DFT results

Crystal; Symmetry; Case; Functional; Result
Ni₂SnSb; P6̄m2; -; PBEsol+DMFT; electronic heat capacity coefficient γ 6.344 mJ/(mol K²)
SrNi₂Ge₂; I4/mmm; -; PBEsol+DMFT; electronic heat capacity coefficient γ 8.650 mJ/(mol K²)
Nb₂Co₃Ga; P6₃/mmc; -; r2SCAN meta-GGA; "energy above hull 55 meV/atom; cohesive energy 5.20 eV/atom; states at Fermi level 0.70 per eV per atom; unenhanced Sommerfeld coefficient 9.96 mJ/(mol K²); density 8.72 g/cm³"
Fe₂Al; I4/mmm; -; PBEsol+DMFT; electronic heat capacity coefficient γ 73.56 mJ/(mol K²)
LaPd; Pnma; -; r2SCAN meta-GGA; "energy above hull 0.0 meV/atom; cohesive energy 4.86 eV/atom; states at Fermi level 0.64 per eV per atom; unenhanced Sommerfeld coefficient 3.00 mJ/(mol K²); density 7.98 g/cm³"
L11 PtPd; R-3m; -; PET-OMAD-S (machine-learned potential); "lowest optical phonon at the zone centre (negative if imaginary) 109.2 cm⁻¹; mean linear thermal expansion coefficient at 300 K 11.47 10⁻⁶/K; thermal expansion coefficient across the c axis at 300 K 9.704 10⁻⁶/K; thermal expansion coefficient along the c axis at 300 K 15.00 10⁻⁶/K; mean Grüneisen parameter at 300 K 3.041; heat capacity at constant pressure at 300 K 49.40 J/(mol K)"
In2GaAl2As5; I-4m2; -; PET-OMAD-S (machine-learned potential); "lowest optical phonon at the zone centre (negative if imaginary) 44.18 cm⁻¹; mean linear thermal expansion coefficient at 300 K 3.375 10⁻⁶/K; mean Grüneisen parameter at 300 K 0.399; heat capacity at constant pressure at 300 K 231.3 J/(mol K); entropy at 298.15 K 349.8 J/(mol K)"
Co₅Si; P4/mmm; -; r2SCAN meta-GGA; "energy above hull 58 meV/atom; cohesive energy 4.82 eV/atom; states at Fermi level 0.60 per eV per atom; unenhanced Sommerfeld coefficient 8.40 mJ/(mol K²); density 8.35 g/cm³"
Pt₇Ni; Fm3̄m; +2% isotropic strain within the (001) plane; PBEsol+DMFT; electronic heat capacity coefficient γ 31.904 mJ/(mol K²)
dysprosium tantalate (DyTaO4); P1̄; -; r²SCAN, harmonic; "ratio of the lowest phonon gap's upper edge to its lower (1 if there is no gap) by r2SCAN 1; zero-point energy by r2SCAN 65.5 meV per atom; vibrational entropy at 298 K by r2SCAN 124.2 J/(mol K)"
Ti₂MoGa; Fm3̄m; -; PET-OMAD-S (machine-learned potential); "lowest optical phonon at the zone centre (negative if imaginary) 162.3 cm⁻¹; mean linear thermal expansion coefficient at 300 K 8.495 10⁻⁶/K; mean Grüneisen parameter at 300 K 1.572; heat capacity at constant pressure at 300 K 93.28 J/(mol K); entropy at 298.15 K 116.88 J/(mol K)"
Ti₂FeIr(110) surface; Fm3̄m; thickness t = 8.5 Å; PBEsol+DMFT; electronic heat capacity coefficient γ 6.072 mJ/(mol K²)